With r²SCAN, we obtain for Ca2Mg3Cu2Ga in Cm an intraband plasma frequency of 3.99 eV, a √⟨v_F²⟩ of 6.17 ×10⁵ m/s, an electrical resistivity times electron MFP of 20.7 ×10⁻¹⁶ Ω m², a smallest intraband plasma frequency of 3.41 eV, a plasma frequency along the direction where it is highest of 4.70 eV and a ρλ product along the best axis of 14.8 ×10⁻¹⁶ Ω m².

Calculations on MgNi6P4 in P-6m2 with r²SCAN yield an intraband plasma frequency of 3.38 eV, a √⟨v_F²⟩ of 3.26 ×10⁵ m/s, an electrical resistivity times electron MFP of 15.1 ×10⁻¹⁶ Ω m², a smallest intraband plasma frequency of 2.97 eV, a plasma frequency along the direction where it is highest of 4.07 eV and a ρλ product along the best axis of 11.4 ×10⁻¹⁶ Ω m².